Calculated properties

Crystal; Space group; Theory; Result
La₃Mg₃IrAu₂; #189; DFT (r2SCAN); "ħω_p 3.67 eV; rms electron group velocity at EF 4.06 ×10⁵ m/s; ρ0λ product 15.5 ×10⁻¹⁶ Ω m²; lowest free-carrier plasma energy 3.18 eV; largest principal value of ωp 4.49 eV; ρλ product along the best axis 10.7 ×10⁻¹⁶ Ω m²"
Ba₂BiRhO₆; #225; DFT (r2SCAN); "ħω_p 1.60 eV; rms electron group velocity at EF 1.73 ×10⁵ m/s; ρ0λ product 44.8 ×10⁻¹⁶ Ω m²; transport spin polarisation -4 %"
LaRuRhP₂; #119; DFT (r2SCAN); "ħω_p 3.92 eV; rms electron group velocity at EF 5.54 ×10⁵ m/s; ρ0λ product 18.3 ×10⁻¹⁶ Ω m²; lowest free-carrier plasma energy 3.82 eV; largest principal value of ωp 4.11 eV; ρλ product along the best axis 15.2 ×10⁻¹⁶ Ω m²"
RuSb; Pnma; DFT (r2SCAN); "ħω_p 3.76 eV; rms electron group velocity at EF 3.26 ×10⁵ m/s; ρ0λ product 12.5 ×10⁻¹⁶ Ω m²; lowest free-carrier plasma energy 3.09 eV; largest principal value of ωp 4.55 eV; ρλ product along the best axis 9.16 ×10⁻¹⁶ Ω m²"
Ag2AsS3; Imm2; DFT (r2SCAN); "ħω_p 2.64 eV; rms electron group velocity at EF 4.92 ×10⁵ m/s; ρ0λ product 48.7 ×10⁻¹⁶ Ω m²; lowest free-carrier plasma energy 0.40 eV; largest principal value of ωp 4.50 eV; ρλ product along the best axis 18.2 ×10⁻¹⁶ Ω m²"
YCoGa₄; #63; DFT (r2SCAN); "ħω_p 4.47 eV; rms electron group velocity at EF 6.38 ×10⁵ m/s; ρ0λ product 16.5 ×10⁻¹⁶ Ω m²; lowest free-carrier plasma energy 2.95 eV; largest principal value of ωp 5.56 eV; ρλ product along the best axis 10.5 ×10⁻¹⁶ Ω m²"
V₁₁Ga; #71; DFT (r2SCAN); "ħω_p 2.94 eV; rms electron group velocity at EF 1.97 ×10⁵ m/s; ρ0λ product 12.3 ×10⁻¹⁶ Ω m²; lowest free-carrier plasma energy 2.30 eV; largest principal value of ωp 3.85 eV; ρλ product along the best axis 7.80 ×10⁻¹⁶ Ω m²"
CeTiAsO2; Cmcm; DFT (r2SCAN); "ħω_p 1.69 eV; rms electron group velocity at EF 1.44 ×10⁵ m/s; ρ0λ product 49.1 ×10⁻¹⁶ Ω m²; lowest free-carrier plasma energy 0.29 eV; largest principal value of ωp 2.24 eV; ρλ product along the best axis 31.2 ×10⁻¹⁶ Ω m²"